Computed values

| formula | space group | functional | lowest zone-center optical phonon frequency (negative if imaginary) [1/cm] | average high-frequency dielectric constant | static refractive index n(0) averaged over directions | linear birefringence (e-ray index minus o-ray index) |
|---|---|---|---|---|---|---|
| Ba2GaTaO6 | Fm-3m | DFT (PBEsol) | 125.8 | 4.900 | 2.214 | 0.000 |